{"formula": "CdZrO3", "sg": "Pnma, no. 62", "case": "at 20 GPa", "xc": "HSE06", "maximum distance from O to its first-shell neighbors [Å]": 2.287, "volume change [%]": -8.669}
{"formula": "C18H10Cl2O2S2", "sg": "P-1, no. 2", "case": "at 4 GPa", "xc": "HSE06+D3", "maximum distance from O to its first-shell neighbors [Å]": 1.224, "volume change [%]": -17.36}